Task: estimate the G0W0 with the Bethe-Salpeter equation (from r2SCAN) result for (S6)(As4O6) (R-3m).
Answer: energy of the lowest-lying direct excitonic state at the G₀W₀+BSE level 3.01 eV and computed exciton binding energy included in the optical gap 1.23 eV